At the r²SCAN+U level, LiSrCoF6 [P21/c] shows a B/G ratio of 2.16, a longitudinal acoustic velocity of 4.91 km/s, a shear-wave speed cs of 2.63 km/s, a mean sound velocity vm of 2.94 km/s, a Debye temp. of 372 K and a minimum lattice thermal conductivity of 1.0 W m-1 K-1.

According to r²SCAN, CeRuSi [P4/nmm] (remark: metallic, and in good metals electrons carry most of the heat) has a B/G ratio of 1.63, a longitudinal acoustic velocity of 4.47 km/s, a shear-wave speed cs of 2.60 km/s, a mean sound velocity vm of 2.88 km/s, a Debye temp. of 314 K and a minimum lattice thermal conductivity of 0.72 W m-1 K-1.

At the r²SCAN level, CrNi [P4/mmm] (remark: metallic, and in good metals electrons carry most of the heat) shows a B/G ratio of 1.52, a longitudinal acoustic velocity of 6.16 km/s, a shear-wave speed cs of 3.65 km/s, a mean sound velocity vm of 4.04 km/s, a Debye temp. of 530 K and a minimum lattice thermal conductivity of 1.5 W m-1 K-1.

At the r²SCAN level, Ca3In [P63/mmc] (remark: metallic, and in good metals electrons carry most of the heat) shows a B/G ratio of 1.66, a longitudinal acoustic velocity of 4.17 km/s, a shear-wave speed cs of 2.41 km/s, a mean sound velocity vm of 2.67 km/s, a Debye temp. of 245 K and a minimum lattice thermal conductivity of 0.48 W m-1 K-1.

At the r²SCAN level, Sr2MgCu2 [P4/mbm] (remark: metallic, and in good metals electrons carry most of the heat) shows a B/G ratio of 2.61, a longitudinal acoustic velocity of 3.49 km/s, a shear-wave speed cs of 1.76 km/s, a mean sound velocity vm of 1.97 km/s, a Debye temp. of 196 K and a minimum lattice thermal conductivity of 0.43 W m-1 K-1.

According to r²SCAN+U, Mn3V2Si3O12 [P-1] has a B/G ratio of 2.57, a longitudinal acoustic velocity of 7.53 km/s, a shear-wave speed cs of 3.81 km/s, a mean sound velocity vm of 4.27 km/s, a Debye temp. of 583 K and a minimum lattice thermal conductivity of 1.8 W m-1 K-1.

According to r²SCAN, Ag2Cr2O7 [P-1] has a B/G ratio of 3.06, a longitudinal acoustic velocity of 3.58 km/s, a shear-wave speed cs of 1.71 km/s, a mean sound velocity vm of 1.92 km/s, a Debye temp. of 241 K and a minimum lattice thermal conductivity of 0.69 W m-1 K-1.

According to r²SCAN+rVV10, C12H32N2O20P4Sn6 [P-1] has a B/G ratio of 1.83, a longitudinal acoustic velocity of 3.84 km/s, a shear-wave speed cs of 2.16 km/s, a mean sound velocity vm of 2.40 km/s, a Debye temp. of 329 K and a minimum lattice thermal conductivity of 0.96 W m-1 K-1.

According to r²SCAN, Hf2MnAl [P4/mmm] (remark: metallic, and in good metals electrons carry most of the heat) has a B/G ratio of 1.89, a longitudinal acoustic velocity of 4.80 km/s, a shear-wave speed cs of 2.67 km/s, a mean sound velocity vm of 2.98 km/s, a Debye temp. of 344 K and a minimum lattice thermal conductivity of 0.85 W m-1 K-1.

At the r²SCAN level, ZrFe4Pt [F-43m] (remark: metallic, and in good metals electrons carry most of the heat) shows a B/G ratio of 2.09, a longitudinal acoustic velocity of 5.25 km/s, a shear-wave speed cs of 2.84 km/s, a mean sound velocity vm of 3.17 km/s, a Debye temp. of 393 K and a minimum lattice thermal conductivity of 1.1 W m-1 K-1.

According to r²SCAN, Sr3Mg4Pd4 [Immm] (remark: metallic, and in good metals electrons carry most of the heat) has a B/G ratio of 2.24, a longitudinal acoustic velocity of 4.03 km/s, a shear-wave speed cs of 2.13 km/s, a mean sound velocity vm of 2.39 km/s, a Debye temp. of 248 K and a minimum lattice thermal conductivity of 0.56 W m-1 K-1.

At the r²SCAN level, aragonite-type barium carbonate shows a B/G ratio of 2.32, a longitudinal acoustic velocity of 4.46 km/s, a shear-wave speed cs of 2.33 km/s, a mean sound velocity vm of 2.61 km/s, a Debye temp. of 313 K and a minimum lattice thermal conductivity of 0.83 W m-1 K-1.